Q: What does r2SCAN with the gap of HSE06, with independent particles give for TaIrGe [F-43m]?
A: The film's extinction coefficient k at 365 nm is 2.44 and the film's refractive index n at 365 nm is 5.14.